Simulation summary

Within r2SCAN+rVV10, Rb2BiPuS4 [P2/m] is found to have a 4p orbital population per Rb atom (occupied states) of 6.0, a rubidium 4p band centre (filled states only, valence band top at zero) of -11.41 eV, a 6s orbital population per Bi atom (occupied states) of 2.0, a bismuth 6s band centre (filled states only, valence band top at zero) of -10.43 eV, a 6p orbital population per Bi atom (occupied states) of 2.1 and a 6d orbital population per Pu atom (occupied states) of 2.0.
ZrTiO4 [P21] was studied in r2SCAN+rVV10, where its D_calc equals 5.31 g/cm³, its formation energy ΔEcp relative to the most competing phases equals 51 meV per atom and its crystal binding energy relative to isolated atoms equals 7.26 eV/atom. When ZrTiO4 (orthorhombic, Pbcn) is measured, the density is 5.06 g/cm³.
Within HSE06, Cd3LaZr2 [P4/mmm] is found to have a D(E) averaged from about 0.2 eV below to about 0.2 eV above EF of 0.835 states/eV per atom.
Within r2SCAN, the neutral V_Sn defect in Mg2SnSiN4 [I-42m] (Sn-rich growth conditions) is found to have a formation energy before relaxation of 7.89 eV and a ΔM_tot of 0.0 μB.